Computed values

SrLa<sub>5</sub>In<sub>6</sub> (space group Immm, orthorhombic) was studied in r2SCAN, where its London penetration depth without defects in r2SCAN, with any correction for spin-orbit coupling equals 76 nm, its coherence length without defects in r2SCAN, with any correction for spin-orbit coupling equals 1754 nm, its product of λ and the phonons' mean square energy in r2SCAN, with any correction for spin-orbit coupling equals 37 meV², its logarithmic mean energy of the phonons that couple in r2SCAN, with any correction for spin-orbit coupling equals 6.3 meV and its thermodynamic critical field at 0 K equals 2 mT.
Co<sub>5</sub>Ni (space group Cmmm, orthorhombic) was studied in PBEsol+SOC, where its density of states within about 0.2 eV of the Fermi level equals 1.173 states/eV per atom, its largest spin moment on one atom equals 1.666 μB and its largest orbital moment on one atom, in size equals 0.074 μB.
A Ta-on-Al substitution in D0c Pt<sub>3</sub>Al (1 in 8) was studied in r2SCAN, where its lattice constant a equals 5.508 Å, its lattice constant c equals 7.832 Å, its mean distance from the doped site to its 12 nearest neighbours equals 2.762 Å and its change in volume per atom equals 0.659 %.
Within PBEsol, a neutral Ge-on-Ti antisite (4-fold site) in Ti3Ge2 (space group P4/mbm) (30-atom cell, Ge-rich) is found to have a formation energy of 0.45 eV.
Within r²SCAN+U, VO<sub>2</sub> (space group P2<sub>1</sub>/c, monoclinic) is found to have a bulk over shear modulus of 2.13, a longitudinal sound speed of 8.46 km/s, a transverse sound speed of 4.54 km/s, a mean sound speed of 5.07 km/s, a Debye temperature of 694 K and a minimum lattice thermal conductivity of 2.1 W/(m K). Measurements on VO2 (semiconducting (low-temperature), P21/c) find a Debye temperature of 750 K (150 to 300 K, calorimetric, heat capacity).
Within r2SCAN, a neutral Fe monovacancy in Ba<sub>6</sub>Fe<sub>25</sub>S<sub>27</sub> (space group P-4m2, tetragonal) (site 8l at 0.38 0.38 0.62, Fe-rich) is found to have a formation energy of -0.22 eV.
Within strained cells' stresses (r²SCAN+rVV10), GaAlTe<sub>3</sub> (space group Cc, monoclinic) is found to have a longitudinal modulus, as AMSET was given it of 57 GPa.
CaZn<sub>4</sub>O<sub>5</sub> (space group C2/m, monoclinic) was studied in PBEsol, where its lowest optical phonon at the zone centre (negative if imaginary) equals 104.3 cm⁻¹, its mean electronic relative permittivity equals 5.154 and its long-wavelength refractive index (mean over directions) equals 2.270.